Calculated properties

AlMn$_{3}$Mg$_{2}$Se$_{8}$ (#166) by revPBE (remark: another spin order may be lower) -> magnetic moment per formula unit 11.96 μB